First-principles data

crystal	symmetry	case	theory	n-type Seebeck coefficient S (CRTA, n = 10²¹ cm⁻³, T = 600 K) [uV/K]	Seebeck coefficient at 600 K and a hole concentration of 10²¹ cm⁻³ in the constant relaxation time approximation [uV/K]
NaCu₃TiSe₄	#215	temperature: 600, doping: 21	a constant relaxation time in r2SCAN with spin-orbit coupling	-144	121